strontium nickel oxide Sr3NiO (space group Pm-3m) | LDA+U | cell volume (Z = 1): 119.7 Å³
MgLaNS (space group R3m) | PBEsol | cell volume (hexagonal axes): 214.9 Å³ | number of atoms in the cell: 12
silver vanadium sulfide AgV3S6 (space group P31m) | PBEsol | cell volume (Z = 1): 185.3 Å³
Si5CGe4 (space group I-4m2) | GFN1-xTB (tight binding) | cell volume (20 atoms): 402.5 Å³
Sr-Ca-Ag compound Sr3Ca2Ag4 (space group C2/m) | r2SCAN | cell volume (18 atoms): 581.4 Å³
Ti2BaSb2S (space group P4/mmm) | PET-OMat-S (machine-learned potential) | cell volume (6 atoms): 148.6 Å³
tin iridium sulfide SnIrS (space group P21/c) | r2SCAN+rVV10 | cell volume (12 atoms): 224.2 Å³
Ni-Ga-Al compound NiGa2Al6 (space group Immm) | r2SCAN | cell volume: 308.3 Å³ | number of atoms in the cell: 18 | volume per atom: 17.13 Å³
copper niobium oxide CuNbO3 (space group C2/m) | PBE | cell volume (Z = 4): 313.0 Å³
GeSi9 (space group R3m) | Tersoff (force field) | cell volume (hexagonal axes): 608.2 Å³ | number of formula units Z: 3 | volume per atom: 20.27 Å³
cesium copper chloride Cs3CuCl5 (space group C2/c) | r2SCAN+rVV10 | cell volume: 1090 Å³ | number of atoms in the cell: 36 | volume per atom: 30.27 Å³
Pd-Au-Al compound Pd2Au6Al (space group C2/m) | r2SCAN | cell volume (18 atoms): 297.7 Å³
Be3Se2S (space group Cmc21) | HSEsol | cell volume: 379.9 Å³ | number of atoms in the cell: 24
ZrMoO4 (space group P21/c) | SCAN | cell volume: 278.6 Å³ | number of atoms in the cell: 24
Cs-Na-Au-Bi compound CsNa2Au3Bi2 (space group R-3m) | PBEsol | cell volume (hexagonal axes, Z = 3): 682.9 Å³
wurtz-stannite ZnCu2SiS4 | r2SCAN | cell volume: 286.6 Å³ | number of formula units Z: 2